isotropic Eliashberg theory in PBEsol, with spin-orbit coupling predicts that A15 Ta3Sn has a T_c (iso. Eliashberg, w/ SOC) of 20.6 K.